Computed values

Calculations on conduction-band electrons in MgTa2O6 [P321] with HSE06 + SOC yield an absolute Seebeck coefficient S(T = 900 K) at doping level N = 1e+18 cm⁻³ of -764 uV/K, an absolute Seebeck coefficient S(T = 900 K) at doping level N = 1e+19 cm⁻³ of -565 uV/K, an absolute Seebeck coefficient S(T = 900 K) at doping level N = 1e+20 cm⁻³ of -368 uV/K and an absolute Seebeck coefficient S(T = 900 K) at doping level N = 1e+21 cm⁻³ of -176 uV/K. Calculations on ZnSiTeO6 [P-31c] with r2SCAN meta-GGA yield an occupation n_3d per Zn atom of 10, a VBM-referenced center of mass of the occupied Zn 3d partial DOS of -3.78 eV, an occupation n_3p per Si atom of 0.8, a VBM-referenced center of mass of the occupied Si 3p partial DOS of -4.85 eV, an occupation n_5s per Te atom of 0.7 and a VBM-referenced center of mass of the occupied Te 5s partial DOS of -9.69 eV. Calculations on MgZr2Rh [P4mm] with r2SCAN meta-GGA yield a second-order elastic constant C11 of 186 GPa, a second-order elastic constant C12 of 60.1 GPa, a second-order elastic constant C13 of 68.0 GPa, a second-order elastic constant C33 of 123 GPa, a second-order elastic constant C44 of 66.7 GPa and a second-order elastic constant C66 of 49.3 GPa. With r2SCAN meta-GGA, we obtain for the point defect Fe_Co in CoPtGe2 [P2_1/m] (on 1 of 8 sublattice sites) a density of states within about 0.4 eV of the Fermi energy of 0.316 states/eV per atom. Calculations on SrCu9Al4 [I4/mcm] with r2SCAN meta-GGA yield an ε″ (interband, 3 eV) of 9.7 and an ε″ (interband, 5 eV) of 5.1. Calculations on TiNiRuIr [Pmmm] with r2SCAN meta-GGA yield a mean net atomic charge of Ti from Bader analysis of 1.53 e, a mean net atomic charge of Ni from Bader analysis of -0.15 e, a mean net atomic charge of Ru from Bader analysis of -0.39 e and a mean net atomic charge of Ir from Bader analysis of -0.99 e. Calculations on Ni(NO3)2 [Pmn2_1] with r2SCAN+U yield an energy separation to the next valence band of the same spin of 0.00 eV. With r2SCAN meta-GGA, we obtain for MgTaNbO6 [P2_12_12] (temperature: 300 K) an a-axis κph within one 100 nm crystallite of 4.9 W/(m K), a lattice thermal conductivity along the b axis within a single 100 nm grain of 2.9 W/(m K) and a lattice thermal conductivity along the c axis within a single 100 nm grain of 3.4 W/(m K). With r2SCAN+rVV10+SOC, we obtain for the point defect I_Te (site 2 of 3) in ordered MoS0.5Se0.75Te0.75 [P1] (on 1 of 6 sublattice sites) (remark: doubtful: it includes the strain energy of another functional's geometry) a ΔE_sub of 0.72 eV. Calculations on W2FePt9 [P4/mmm] with DFT (PBEsol) yield a bulk modulus K of 284 GPa. Calculations on AgIn(HPO4)2 [P2_1/c] with r2SCAN meta-GGA yield an average volume per atom of 11.5 Å³ per atom. With HSE06 hybrid DFT, we obtain for the point defect O_i in SrTiO3 [Imma] (remark: further charges may be stable; By its imaginary polar vibration the perfect crystal would distort at 0 K, and these numbers are for the undistorted form) a transition level ε(0/2-) measured from the VBM of 2.23 eV and a transition level ε(0/2-) measured down from the CBM of 1.16 eV. With r2SCAN with HSE06 band edges, we obtain for N on S's site in LaPS [Pnma] (site 4c at 0.49 0.25 0.68, in the growth that favours it most) (remark: further charges may be stable) a ΔHf (EF = E_VBM + Eg/2) of 2.29 eV. With r2SCAN with HSE06 band edges, we obtain for the amorphous HfO2/Ca3V interface (remark: a learned potential made the glass; doubtful) a Schottky barrier to the valence band of 4.64 eV. Calculations on Rh2GaB2 [I4/mmm] with r2SCAN+D3(BJ)-ATM yield a bulk resistivity × MFP, c direction of 37.71 10⁻¹⁶ Ω m². Calculations on Li3MnAl3O8 [R-3m] with r2SCAN+U yield a D_calc of 3.63 g/cc. With r2SCAN meta-GGA, we obtain for RbGd2CuS4 [Cmcm] an E_hull of 0.0 meV atom⁻¹, an atomization energy per atom of 4.95 eV atom⁻¹ and a D_calc of 5.13 g/cc. With r2SCAN+rVV10, we obtain for Cs6SCl2 [Pnnm] an avg. Bader vol. (Cs) of 64.9 Å³, an avg. Bader vol. (S) of 47.9 Å³ and an avg. Bader vol. (Cl) of 42.9 Å³. Calculations on La5Pd5Cu2 [C2/m] with r2SCAN meta-GGA yield a Vzz at the Cu nucleus of 6.94 ×10²¹ V/m², a ηQ(Cu) of 0.27, a Cu quadrupolar coupling magnitude of 36.9 MHz and a highest nuclear quadrupole resonance frequency of copper of 18.7 MHz. Calculations on Ti2Pt3Cu3 [R32] with r2SCAN meta-GGA (remark: metallic, and in good metals electrons carry most of the heat) yield a Pugh's ductility index (B/G) of 3.02, a longitudinal wave velocity of 4.54 km s⁻¹, a shear wave velocity of 2.17 km s⁻¹, an average sound velocity of 2.45 km s⁻¹, a Debye characteristic temperature of 300 K and a theoretical minimum κL of 0.84 W/(m K). With r2SCAN + SOC, we obtain for FePd8Ga2 [C2/m] a total spin magnetisation (μ₀M_spin) of 0.28 T. With r2SCAN with hybrid band edges, we obtain for the amorphous Ti0.8Ga0.2O1.9–GaN interface (remark: a learned potential made the glass; this method failed a lab check: barrier for electrons) a conduction band offset (Ti0.8Ga0.2O1.9 minus GaN) of 0.649 eV. Calculations on MnFePo2 [Pccm] with r2SCAN+rVV10 yield an average volume per atom of 28.4 Å³ per atom. Calculations on CaCeN2 [R-3m] with r2SCAN meta-GGA yield a second-order elastic constant C11 of 260 GPa, a second-order elastic constant C12 of 95.7 GPa, a second-order elastic constant C13 of 68.5 GPa, a second-order elastic constant C33 of 214 GPa, a second-order elastic constant C44 of 61.5 GPa and a second-order elastic constant C14 of -14.8 GPa. Calculations on KCrS2O8 [P-3] with r2SCAN meta-GGA yield a calculated bandgap of 3.03 eV. Calculations on HfSnPt3Se10 [P3m1] (at 1.5 GPa) with rVV10 yield an average volume per atom of 22.9 Å³ per atom. Calculations on BaCuF4 [Cmc2_1] with r2SCAN meta-GGA yield a second-order elastic constant C44 of 17.2 GPa, a second-order elastic constant C55 of 33.6 GPa and a second-order elastic constant C66 of 21.6 GPa. With DFT (PBEsol), we obtain for Pr2Zn7Al [P-4m2] a bulk modulus K of 83 GPa. Calculations on ScAgAuAl [F-43m] with r2SCAN meta-GGA yield a real part of the dielectric function at 633 nm of -2.6 and an imaginary dielectric function ε2(633 nm) of 18. With r2SCAN meta-GGA, we obtain for ZnMnGa4S8 [C2] a modulus of elasticity in shear of 27.9 GPa, a Young's modulus (Y) of 70.1 GPa, a ν of 0.26, a D_calc of 3.64 g/cc, a bulk modulus −V(∂P/∂V) of 47.6 GPa and a universal anisotropy index A^U of 0.97. With r2SCAN meta-GGA, we obtain for Tm [R-3m] (remark: 4f moments left out) a largest local moment of 0.26 μ_B, a Js of 0.00 T, a magnitude of the spin polarization at the Fermi level of 0.00 % and a FM stabilisation energy against the most favourable competing order of -32 meV per magnetic atom. When Tm (phase not stated) is measured, the ordered moment is 7 μB (for Tm, low temperature, antiphase domain structure) and the saturation magnetisation is 2.7 T (4 K). Calculations on NbWSe2Te2 [P3m1] (biaxially strained by -0.5% in the (0001) plane) with r2SCAN meta-GGA (remark: doubtful: the average over energy may be far from the value at the Fermi level itself, and can even change the other way) yield a density of states within about 0.4 eV of the Fermi energy of 0.451 states/eV per atom.